First-principles data

Q: What does PET-OMat-S (machine-learned potential) give for NbWCN in Pmm2?
A: The conventional cell volume is 43.67 Å³, the number of formula units Z is 1 and the volume per atom is 10.92 Å³.

Q: What does PBE+D3(BJ) give for Ge₂AsP in Cm?
A: The conventional cell volume is 511.7 Å³, the number of formula units Z is 6 and the volume per atom is 21.32 Å³.

Q: What does DFT-r2SCAN give for half-Heusler BiPdDy?
A: The conventional cell volume is 296.5 Å³, the number of atoms in the cell is 12 and the volume per atom is 24.71 Å³.

Q: What does PET-OMat-S (machine-learned potential) give for Ga₂Zn₂Y in Fmmm?
A: The conventional cell volume (20 atoms) is 371.1 Å³.

Q: What does DFT-HSE06 give for Ta5TiGa2C2 in Amm2?
A: The conventional cell volume is 288.5 Å³, the number of atoms in the cell is 20 and the volume per atom is 14.43 Å³.

Task: estimate the PET-MAD-S 1.6 (machine-learned potential) result for Ge in I4/mmm.
Answer: conventional cell volume (8 atoms) 195.2 Å³

Q: What does DFT-HSE06 give for TlNiS in C2/m (remark: doubtful: it relaxed to a cell whose proportions differ from the given one's by over 8%)?
A: The conventional cell volume (12 atoms) is 265.0 Å³.

Q: What does r2SCAN+rVV10 give for PtGeSe in Pmn21?
A: The conventional cell volume (Z = 2) is 113.9 Å³.